Calculated properties

formula & symmetry & theory & cell volume V [Å³] & number of atoms in the cell & volume per atom [Å³] \\
\hline
Ni$_4$Y$_3$La & #8 & MACE-MPA-0 (machine-learned potential) & 334.5 & 16 & 20.91 \\